Calculated properties

## cubic Mn3CoSi [No. 198]
r²SCAN results
remark: the magnetic order is undecided
net magnetic moment: 3.42 μB per formula unit

## rhombohedral Li2Sc2MgTi2B12 [No. 160]
r²SCAN results
net magnetic moment: 0.00 μB per formula unit

## orthorhombic KLiZnO2 [No. 62]
r²SCAN results
net magnetic moment: 0.00 μB per formula unit

## Al2SbP [I-42d]
r²SCAN results
net magnetic moment: 0.00 μB per formula unit

## rhombohedral NiCr2O4 [No. 166]
r2SCAN+U results
remark: the magnetic order is undecided
net magnetic moment: 0.00 μB per formula unit

## VPtSe4 [P2/m]
LDA results
remark: another spin order may be lower
net magnetic moment: 1.21 μB per formula unit

## monoclinic BaAu2NbS4 [No. 4]
r²SCAN results
net magnetic moment: 0.10 μB per formula unit

## tetragonal Nb2MnB2 [No. 127]
PBE results
net magnetic moment: 0.38 μB per formula unit

## tetragonal Re5RuAlSi3 [No. 99]
r²SCAN results
net magnetic moment: 0.00 μB per formula unit

## trigonal Hg2AuTaF6 [No. 162]
r²SCAN results
net magnetic moment: 0.00 μB per formula unit

## monoclinic Y2CuFeO6 [No. 14]
r2SCAN+U results
net magnetic moment: 3.0 μB per formula unit

## MgMnO3 ilmenite
r2SCAN+U results
net magnetic moment: 3.0 μB per formula unit

## LiTlAlF6 [P-31c]
r²SCAN results
net magnetic moment: 0.00 μB per formula unit

## tetragonal Co2Ni3Zn5 [No. 123]
r²SCAN results
remark: the magnetic order is undecided
net magnetic moment: 0.00 μB per formula unit

## La3ScO6 [R-3]
r2SCAN+rVV10 results
net magnetic moment: 0.00 μB per formula unit

## cinnabar-type HgSe [P3221]
HSE06+D3 results
net magnetic moment: 0.00 μB per formula unit

## TaNbTe4 [P2/m]
LDA results
net magnetic moment: 0.00 μB per formula unit

## triclinic BaCo2(P2O7)2 [No. 2]
r2SCAN+U results
net magnetic moment: 0.00 μB per formula unit

## MgCu2O3 [Pmmn]
revPBE+D3(BJ) results
net magnetic moment: 0.35 μB per formula unit

## Fr2CsTe2 [Pnma]
r2SCAN+rVV10 results
net magnetic moment: 0.00 μB per formula unit

## OsCl4 [Cmmm]
LDA results
net magnetic moment: 0.00 μB per formula unit

## monoclinic MnCoPdAu6 [No. 8]
r²SCAN results
remark: another spin order may be lower
net magnetic moment: 6.62 μB per formula unit

## K3SbSe3 [R3c]
r²SCAN results
net magnetic moment: 0.00 μB per formula unit

## tetragonal TaVSe5 [No. 107]
PBE results
remark: another spin order may be lower
net magnetic moment: 0.83 μB per formula unit

## trigonal CsTlUBr6 [No. 163]
r2SCAN+U results
net magnetic moment: 2.00 μB per formula unit

## orthorhombic SrMn2O4 [No. 40]
r²SCAN results
net magnetic moment: 0.00 μB per formula unit

## orthorhombic CsNpSbO6 [No. 74]
r²SCAN results
net magnetic moment: 0.00 μB per formula unit

## Al15Ge16WO48 [P312]
r²SCAN results
remark: the magnetic order is undecided
net magnetic moment: 3.00 μB per formula unit

## CdI2-type CoI2
PBE results
remark: in its own antiferromagnetic order
net magnetic moment: 0.00 μB per formula unit

## AlSbSiO6 [P3]
r²SCAN results
net magnetic moment: 0.00 μB per formula unit

## monoclinic OsTe2Br12 [No. 12]
HSE06 results
remark: another spin order may be lower
net magnetic moment: 2.00 μB per formula unit

## monoclinic Ag2AlO(BO3) [No. 4]
r²SCAN results
net magnetic moment: 0.00 μB per formula unit